Calculated properties

Q: What does r²SCAN give for Ni4PdAlP [P4/mmm]?
A: The zz component of the Ni electric-field-gradient tensor in its principal axis system is -0.23 ×10²¹ V/m², the η of the EFG at Ni is 0.78, the magnitude of C$_Q$(Ni) is 0.909 MHz, the frequency of the uppermost Ni NQR line is 0.498 MHz, the zz component of the Al electric-field-gradient tensor in its principal axis system is 0.16 ×10²¹ V/m² and the η of the EFG at Al is 0.00.

Task: estimate the r²SCAN result for Au$_2$Pd$_5$Mg$_2$ [C2/m].
Answer: zz component of the Mg electric-field-gradient tensor in its principal axis system 0.46 ×10²¹ V/m², η of the EFG at Mg 0.39, magnitude of C$_Q$(Mg) 2.20 MHz and frequency of the uppermost Mg NQR line 0.641 MHz

Task: estimate the r²SCAN result for PbCaSiO$_5$ [C2/c].
Answer: zz component of the Si electric-field-gradient tensor in its principal axis system -0.97 ×10²¹ V/m² and η of the EFG at Si 0.81

Q: What does r²SCAN give for AlScY$_2$N [P4/mmm]?
A: The zz component of the Y electric-field-gradient tensor in its principal axis system is -13.7 ×10²¹ V/m², the η of the EFG at Y is 0.02, the zz component of the Sc electric-field-gradient tensor in its principal axis system is -9.33 ×10²¹ V/m², the η of the EFG at Sc is 0.00, the magnitude of C$_Q$(Sc) is 49.6 MHz and the frequency of the uppermost Sc NQR line is 10.6 MHz.